Within r2SCAN+U, BaMn(PO4)F2 (space group P2_1/c) (absolute temperature 300 K) is found to have a median vg (heat carriers, highest-κ direction) of 1.6 km/s and a median lifetime of heat-carrying phonons along the direction of highest thermal conductivity of 2.3 ps.
Rb2CuVS4 (rubidium copper vanadium sulfide) (space group Fddd) was studied in r²SCAN, where its magnetization M equals 0.00 μB/atom.